First-principles data

BaNaBO3 [C2/m] by HSE -> calculated band gap 5.5 eV
Ag2Pd9Fe [P4/mmm] by r²SCAN -> lattice constant a 3.930 Å, lattice constant c 11.73 Å
BaAg3AuCd [P-6m2] by r²SCAN -> density 9.19 g/cm³, energy above competing phases 42 meV/atom, cohesive energy 2.80 eV/atom, states at Fermi level 0.39 per eV per atom
Hf2Al3 [Fdd2] by r²SCAN -> mean Bader basin volume (Hf) 17.1 Å³, mean Bader basin volume (Al) 18.5 Å³
CdPb4STe4 [R-3m] by PET-OMat-S (machine-learned potential) -> bulk modulus 41 GPa
SnZn2Sb2 [I4cm], (100) surface, 4.2 Å film by BLYP (remark: doubtful) -> work function 3.9 eV
Nb2Te3 [C2/m], treated as non-magnetic by r2SCAN+rVV10 -> density 7.48 g/cm³, cohesive energy 4.66 eV/atom, states at Fermi level 0.286 per eV per atom
KPuV2O8 [C2/m] by r2SCAN+U -> other spins edge below the valence band top 0.41 eV, other spins edge above the conduction band bottom 0.58 eV
ZrCaRbF7 [Cmcm] by r²SCAN -> mean Bader charge (Rb) 0.93 e, mean Bader charge (Ca) 1.70 e, mean Bader charge (Zr) 2.89 e, mean Bader charge (F) -0.79 e
RhY2SbO7 [Imma], electrons in the conduction band by HSE06 + spin-orbit coupling -> Seebeck coefficient at 600 K (doping 1e+18 per cm³) -547 μV/K, Seebeck coefficient at 600 K (doping 1e+19 per cm³) -351 μV/K, Seebeck coefficient at 600 K (doping 1e+20 per cm³) -172 μV/K, Seebeck coefficient at 600 K (doping 1e+21 per cm³) -75 μV/K
PuRb2Cl6 [Cmc21] by r2SCAN+U -> formation energy -2.2 eV per atom
TlBr2I [C2/m] by rVV10 -> lowest optical phonon at the zone centre (negative if imaginary) 21.96 cm⁻¹